DFT (r2SCAN) gives MoTe₂O₇ in P2₁/c a low-frequency dielectric constant of 16.1.
r2SCAN+U gives MgV₂O₂F₆ in P1 (300 K) a size of cubic forces relative to harmonic forces in per cent for classical thermal motion of 18, a percentage share of four-phonon interactions in the scattering of heat-conducting phonons of 12 and a coherence contribution to lattice thermal conductivity in percent of 11.
Measurements on Ti on C (graphite) find a work of adhesion of 2.92 J/m² (2073 K, liquid metal, contact angle). r2SCAN+rVV10 gives a Ti (0001)/C (111) (diamond type) stack (remark: this method failed its lab check) a work of separation of 3.53 J m-2, a work of adhesion Wad (at most 2γ_metal) of 3.53 J m-2 and a wetting angle θ of 62 °.
DFT (r2SCAN) predicts that Cr₂CoIr₈ in C2/m has an atomic volume of 13.7 Å³ per atom.
LC-ωPBE predicts that Cs₃Rb₂CuSbAs in R3m has a calculated minimum vertical band gap of 6.064 eV.
hybrid DFT (HSE06) gives a substitutional chromium impurity at the gallium site in alpha-Ga₄GeO₈ (site multiplicity 4, Wyckoff letter i, coordinates 0.24, 0, 0.64) a zero-phonon line energy E_ZPL for capture of an electron by the defect with charge +1 of 3.10 eV, a Franck-Condon shift dFC for capture of an electron by a center of charge +1 of 0.97 eV, an average phonon energy for electron capture in charge state +1 of 87 meV, a lower limit on the Huang–Rhys factor for electron capture by a center of charge +1 of 11.2, a classical barrier height Eb for radiationless electron capture at defect charge +1 of 1.16 eV and an Eem (radiative e⁻ capture, initial charge +1) of 2.13 eV.
DFT (r2SCAN) predicts that Zn₂PN₃ in Cmc2₁ has a temperature derivative of the valence band maximum energy at 300 K without thermal expansion of 0.16 meV/K, a shift of the valence band top due to zero-point vibrations in a fixed cell of 138 meV and a VB edge energy shift ΔEv at 300 K excluding lattice expansion of 164 meV.
DFT (r2SCAN) predicts that Co₃GaSn₅ in C2/m has a worst-axis resistivity scaling figure of merit ρ0 × λ of 52.0 ×10⁻¹⁶ Ω m² and a spin polarisation of the current of 56 %.
DFT (r2SCAN) gives Ti₄C₂AsTe in P-6m2 (remark: metallic, and in good metals electrons carry most of the heat) a bulk-to-shear modulus ratio of 1.58, a longitudinal sound velocity of 7.03 km/s, a transverse wave speed cT of 4.11 km/s, a vm of 4.56 km/s, a Debye temperature of 561 K and a lower limit of lattice thermal conductivity of 1.4 W/(m·K).
hybrid DFT (HSE06) predicts that PrIn2Cl5 in Pnma has a high-frequency dielectric constant ε∞ of 4.23, a RI of 2.06, an optical birefringence of 0.056, a normal-incidence reflectance below the band gap of 0.119 and an electronic polarizability of 27.4 Å³ per formula unit.
DFT (PBEsol) gives Ru6ZnSi in P4/mmm a lowest optical-branch frequency at the BZ center (negative for an imaginary mode) of 86.69 cm⁻¹.
r2SCAN+rVV10 predicts that NiMgGa in Amm2 has an enthalpy of formation of -0.23 eV/atom.
hybrid DFT (HSE06) gives K2BiHCl6 in P1 a calculated Eg^dir of 4.87 eV, a calculated band gap including spin-orbit coupling of 3.87 eV and a calculated min. direct gap (incl. SOC) of 3.92 eV.
revTPSS gives carbon at an interstitial site in TbNi₃GaB in P6/mmm (remark: in a cell of 12 atoms) a binding energy of a single interstitial C atom of -1.48 eV and a lattice volume expansion due to a single carbon interstitial of 8.7 Å³.
DFT (LDA) predicts that YRhGe₃ in I4mm has an atomic volume of 18.1 Å³ per atom.
MS0 predicts that MgTcF₆ in R-3 (pressurized to 20 GPa) (remark: doubtful: the average over energy may be far from the value at the Fermi level itself, and can even change the other way) has a density of electronic states g(E) within roughly 0.2 eV on either side of the Fermi level of 1.240 states/eV per atom.